Within r²SCAN, La7IrPt4 [Cm] is found to have a calculated band gap with spin-orbit coupling of 0.00 eV.
Within HSE, Y4Te3S [R-3m] is found to have a calculated band gap with spin-orbit coupling of 0.00 eV.
Pd2Pt8Al intermetallic [Immm] was studied in r²SCAN, where its calculated band gap with spin-orbit coupling equals 0.00 eV.
CeY2Pb7 intermetallic [Cmmm] was studied in r²SCAN, where its calculated band gap with spin-orbit coupling equals 0.00 eV.
Within r²SCAN, YHfCu6 intermetallic [Pmm2] is found to have a calculated band gap with spin-orbit coupling of 0.00 eV.
Within r²SCAN, HfFeCo2 intermetallic [R-3m] is found to have a calculated band gap with spin-orbit coupling of 0.00 eV.
Within HSE, potassium gallium antimonide (KGaSb) [Pmmn] is found to have a calculated band gap with spin-orbit coupling of 0.00 eV.
Within HSE, LaSbOTe2 [P4/nmm] is found to have a calculated band gap with spin-orbit coupling of 0.00 eV.